tetragonal CeNiN (cerium nickel nitride) in P42/mmc, no. 131 by r²SCAN → volume of the conventional unit cell 93.12 Å³, number of formula units Z 2
Au in P6/mmm by r2SCAN-L → volume of the conventional unit cell (1 atom) 19.42 Å³, volume per atom 19.42 Å³